First-principles data

Within r2SCAN+rVV10, Co$_3$CrO$_4$(OH)$_4$ (Pm, monoclinic) is found to have a D$_{calc}$ of 5.35 g/cm^3, an energy relative to the most stable decomposition products of 10 meV per atom and an atomization energy per atom of 4.63 eV atom⁻¹.
Within r2SCAN meta-GGA, Ba$_3$GeS$_4$ (R3m, rhombohedral) is found to have a D$_{calc}$ of 4.04 g/cm^3 and an atomization energy per atom of 4.63 eV atom⁻¹.
La$_5$Ni$_2$Rh$_3$ (Immm, orthorhombic) was studied in r2SCAN+rVV10, where its D$_{calc}$ equals 7.93 g/cm^3, its energy relative to the most stable decomposition products equals 36 meV per atom, its atomization energy per atom equals 5.39 eV atom⁻¹ and its electronic density of states at the Fermi level N(E$_F$) equals 0.51 per eV per atom.
MnF$_3$ (C2/m, monoclinic) was studied in r2SCAN+U, where its D$_{calc}$ equals 3.28 g/cm^3 and its energy relative to the most stable decomposition products equals 111 meV per atom. Experimentally, MnF3 (triclinic, distorted rhombohedral, P-1) has a density of 3.66 g/cm³ (powder, X-ray diffraction).